First-principles data

K2B2S7 [C2/c, monoclinic] was studied in r2SCAN, where its S rms displacement from equilibrium along a, ⟨u_a²⟩^(1/2), at 298 K equals 0.143 Å, its rms displacement of S along the b axis at 298 K equals 0.145 Å and its u_rms,∥c(S, 298 K) equals 0.146 Å.

Within r2SCAN, magnesium orthosilicate [Cmc21, orthorhombic] is found to have a Mg rms displacement from equilibrium along a, ⟨u_a²⟩^(1/2), at 298 K of 0.064 Å, an rms displacement of Mg along the b axis at 298 K of 0.069 Å, a u_rms,∥c(Mg, 298 K) of 0.090 Å, a Si rms displacement from equilibrium along a, ⟨u_a²⟩^(1/2), at 298 K of 0.060 Å, an rms displacement of Si along the b axis at 298 K of 0.057 Å and a u_rms,∥c(Si, 298 K) of 0.052 Å.

Within r2SCAN, KGW [C2/c, monoclinic] is found to have a W rms displacement from equilibrium along a, ⟨u_a²⟩^(1/2), at 298 K of 0.069 Å, an rms displacement of W along the b axis at 298 K of 0.066 Å, a u_rms,∥c(W, 298 K) of 0.068 Å, an O rms displacement from equilibrium along a, ⟨u_a²⟩^(1/2), at 298 K of 0.095 Å, an rms displacement of O along the b axis at 298 K of 0.091 Å and a u_rms,∥c(O, 298 K) of 0.093 Å.

Within r²SCAN+rVV10, SnK2Se3 [P-1, triclinic] is found to have a Se rms displacement from equilibrium along a, ⟨u_a²⟩^(1/2), at 298 K of 0.165 Å, an rms displacement of Se along the b axis at 298 K of 0.164 Å and a u_rms,∥c(Se, 298 K) of 0.164 Å.

CuRhSnS4 [Imma] was studied in r2SCAN, where its Sn rms displacement from equilibrium along a, ⟨u_a²⟩^(1/2), at 298 K equals 0.085 Å, its rms displacement of Sn along the b axis at 298 K equals 0.075 Å, its u_rms,∥c(Sn, 298 K) equals 0.076 Å, its S rms displacement from equilibrium along a, ⟨u_a²⟩^(1/2), at 298 K equals 0.074 Å, its rms displacement of S along the b axis at 298 K equals 0.078 Å and its u_rms,∥c(S, 298 K) equals 0.075 Å.

Within r²SCAN+U, SnCrO2 [P63/mmc, hexagonal] is found to have a u_rms,∥c(Cr, 298 K) of 0.062 Å, a root mean square atomic displacement (Cr, ⊥ c, 298 K) of 0.057 Å, a u_rms,∥c(Sn, 298 K) of 0.090 Å, a root mean square atomic displacement (Sn, ⊥ c, 298 K) of 0.087 Å, a u_rms,∥c(O, 298 K) of 0.070 Å and a root mean square atomic displacement (O, ⊥ c, 298 K) of 0.071 Å.

Within r2SCAN, Cu2BiYO2S2 [P4mm, tetragonal] is found to have a u_rms,∥c(O, 298 K) of 0.091 Å, a root mean square atomic displacement (O, ⊥ c, 298 K) of 0.076 Å, a u_rms,∥c(S, 298 K) of 0.093 Å and a root mean square atomic displacement (S, ⊥ c, 298 K) of 0.096 Å.

Within r2SCAN, La3Ni4Ge4 [Immm] is found to have a Ge rms displacement from equilibrium along a, ⟨u_a²⟩^(1/2), at 298 K of 0.097 Å, an rms displacement of Ge along the b axis at 298 K of 0.089 Å and a u_rms,∥c(Ge, 298 K) of 0.088 Å.